1. Cs₂CuHg₂O₄ in #15: r2SCAN+rVV10 unit cell volume 744.5 Å³, number of atoms in the cell 36
2. zincblende cadmium sulphide: DFT (r2SCAN) conventional cell volume (Z = 4) 203.7 Å³, volume per atom 25.46 Å³